{"compound": "YB6 (yttrium hexaboride)", "space_group": "Pm-3m", "system": "substitutional Pb on the Y site, substituted fraction x = 1/8", "method": "hybrid DFT (HSE06)", "energy of substitution [eV]": 4.35}